DFT results

We ran hybrid DFT (HSE06) on hexagonal indium(I) sulfide (space group P6₃/mmc, no. 194) and found that its calculated E_g is 0.00 eV. We ran hybrid DFT (HSE06) on triclinic RbFeHfS₃ (space group P1̄, no. 2) and found that its calculated E_g is 0.89 eV. When GeRuO4 (space group I41md) is calculated with hybrid DFT (HSE06), the calculated E_g is 1.95 eV. We ran r2SCAN+rVV10 on GeSi2As3 (space group C2/m) and found that its calculated E_g is 0.99 eV.